ZrVO3(PO4) (#29) / r²SCAN / unit cell volume: 655.6 Å³ / number of atoms in the cell: 40 / volume per atom: 16.39 Å³
In4GeSb2Se (#121) / r²SCAN / unit cell volume (16 atoms): 519.5 Å³ / volume per atom: 32.47 Å³
GaAlP2 (#115) / RPBE+D3 / unit cell volume: 83.42 Å³ / number of formula units Z: 1 / volume per atom: 20.86 Å³
ordered Sn0.2Si0.8C (#82) / GGA-PBEsol / unit cell volume (20 atoms): 225.1 Å³
CuRhS2 (#164) / rMS-RPBEl / unit cell volume: 60.64 Å³ / number of atoms in the cell: 4
LiSbS2 (#141) / r²SCAN / unit cell volume (Z = 4): 321.3 Å³ / volume per atom: 20.08 Å³
Cd3S2Se (Imm2) / Stillinger-Weber (force field) / unit cell volume (12 atoms): 309.0 Å³ / volume per atom: 25.75 Å³
InB3Sb4 (#215) / vdW-DF-cx / unit cell volume (Z = 1): 178.4 Å³
V2CrFe (#225) / PET-OMAD-S (machine-learned potential) / unit cell volume (16 atoms): 184.8 Å³
Ba2SrIrO6 (#12) / r2SCAN+rVV10 / unit cell volume: 309.6 Å³ / number of formula units Z: 2
W3ZrS8 (#187) / PBE+D3(BJ) / unit cell volume: 219.7 Å³ / number of atoms in the cell: 12
3C-SiC (#216) / GGA-PBE / unit cell volume (8 atoms): 85.32 Å³